{"compound": "Mg2NF", "space_group": "I41/amd", "method": "r2SCAN+D3(BJ)", "unit-cell volume (Z = 4) [Å³]": 171.0, "volume per atom [Å³]": 10.69}
{"compound": "Ti6NaCl16", "space_group": "P-3m1, no. 164", "method": "r2SCAN+rVV10", "unit-cell volume [Å³]": 511.8, "number of formula units Z": 1}
{"compound": "Se5S", "space_group": "C2/c, no. 15", "method": "rev-vdW-DF2", "unit-cell volume (24 atoms) [Å³]": 586.8}
{"compound": "RuNb3N4", "space_group": "P-3m1, no. 164", "method": "HSE06", "unit-cell volume (8 atoms) [Å³]": 83.31}
{"compound": "Cs2PbTe2", "space_group": "Cmc21", "method": "PBE", "unit-cell volume [Å³]": 1046, "number of formula units Z": 4}
{"compound": "AlTiZr2", "space_group": "P4/mmm, no. 123", "method": "r2SCAN", "unit-cell volume (Z = 1) [Å³]": 78.72}
{"compound": "WS2", "space_group": "Pm", "method": "PBE", "unit-cell volume [Å³]": 402.5, "number of formula units Z": 6}
{"compound": "Au3Pt5", "space_group": "R-3m, no. 166", "method": "BEEF-vdW", "unit-cell volume (hexagonal axes) [Å³]": 403.6, "number of formula units Z": 3}
{"compound": "ScInSeTe2", "space_group": "R-3m, no. 166", "method": "optPBE-vdW", "unit-cell volume (hexagonal axes) [Å³]": 909.8, "number of formula units Z": 6}
{"compound": "TiNbN", "space_group": "Pmn21, no. 31", "method": "PET-OMAD-S (machine-learned potential)", "unit-cell volume (Z = 2) [Å³]": 75.42, "volume per atom [Å³]": 12.57}
{"compound": "ThCoPb", "space_group": "P-62m", "method": "PET-OMat-S (machine-learned potential)", "unit-cell volume (9 atoms) [Å³]": 200.4, "volume per atom [Å³]": 22.27}
{"compound": "Ga15AgO16F16", "space_group": "P2, no. 3", "method": "r2SCAN+rVV10", "unit-cell volume [Å³]": 512.6, "number of atoms in the cell": 48}